Calculated properties

orthorhombic strontium lanthanum gallium oxide (Sr<sub>2</sub>LaGaO<sub>5</sub>) (Fmmm), strontium-on-lanthanum antisite defect; r2SCAN with HSE06 band edges; zero phonon line (electron capture at charge 0) 4.15 eV; relaxation energy (electron capture at charge 0) 1.22 eV; mean phonon energy (electron capture at charge 0) 39 meV; lower bound on the Huang Rhys factor (electron capture at charge 0) 31.2; classical barrier to nonradiative capture (electron capture at charge 0) 1.76 eV; emission peak if radiative (electron capture at charge 0) 2.93 eV
tetragonal silver zinc vanadium oxide (AgZnVO<sub>4</sub>) (I-4), interstitial hydrogen; r2SCAN with HSE06 band edges; zero phonon line (hole capture at charge 0) 2.70 eV; relaxation energy (hole capture at charge 0) 0.78 eV; mean phonon energy (hole capture at charge 0) 80 meV; lower bound on the Huang Rhys factor (hole capture at charge 0) 9.8; classical barrier to nonradiative capture (hole capture at charge 0) 1.18 eV; emission peak if radiative (hole capture at charge 0) 1.92 eV
tetragonal zirconium(IV) oxide (P4<sub>2</sub>/nmc), interstitial platinum; r2SCAN with HSE06 band edges (remark: further charges may be stable); zero phonon line (electron capture at charge +4) 2.88 eV; mean phonon energy (electron capture at charge +4) 64 meV
monoclinic gallium sesquitelluride (Cc), gallium-on-tellurium antisite defect, position 4a, x/a = 0.13, y/b = 0.42, z/c = 0.36; r2SCAN+rVV10 with HSE06 band edges (remark: further charges may be stable); zero phonon line (electron capture at charge +1) 0.71 eV; relaxation energy (electron capture at charge +1) 0.35 eV; mean phonon energy (electron capture at charge +1) 12 meV; lower bound on the Huang Rhys factor (electron capture at charge +1) 29.0; classical barrier to nonradiative capture (electron capture at charge +1) 0.09 eV; emission peak if radiative (electron capture at charge +1) 0.36 eV
MgCdTe2 (P-4m2), Li on Cd's site; r2SCAN+rVV10 with HSE06 band edges (remark: further charges may be stable); zero phonon line (electron capture at charge 0) 2.01 eV; relaxation energy (electron capture at charge 0) 0.50 eV; mean phonon energy (electron capture at charge 0) 21 meV; lower bound on the Huang Rhys factor (electron capture at charge 0) 23.6; classical barrier to nonradiative capture (electron capture at charge 0) 1.14 eV; emission peak if radiative (electron capture at charge 0) 1.51 eV